Computed values

Ba2NiScPO3 (P4/nmm) by DFT-PBEsol => unit cell volume (16 atoms) 267.7 Å³
AlN by DFT-PBEsol => unit cell volume 42.14 Å³, number of atoms in the cell 4
GaNbCS (R3m) by DFT-r2SCAN => volume of the conventional unit cell (hexagonal axes) 165.7 Å³, number of formula units Z 3, volume per atom 13.81 Å³
monoclinic SnZrS2Te2 (No. 8) by SCAN+rVV10 => cell volume V (12 atoms) 339.8 Å³, volume per atom 28.31 Å³
rhombohedral Hf2NiAl3 (No. 166) by DFT-r2SCAN => unit cell volume (hexagonal axes) 290.0 Å³, number of formula units Z 3
La2Ti2O7 (Cmc21) by MACE-MPA-0 (machine-learned potential) => cell volume 571.5 Å³, number of formula units Z 4, volume per atom 12.99 Å³
C15 SrRh2 by DFT-r2SCAN => cell volume (Z = 8) 456.8 Å³
orthorhombic BaO4H2 (No. 56) by DFT-r2SCAN => unit cell volume (Z = 4) 335.2 Å³